Calculated properties

| formula | symmetry | system | method | quadrupole coupling eQV_zz at the Sb site [mm/s] | principal component of the electric field gradient at the antimony site [×10²¹ V/m²] |
|---|---|---|---|---|---|
| Ag4SbTe2 | C2 | 121Sb Mössbauer spectrum | r2SCAN+rVV10 | -5.21 | 11.9 |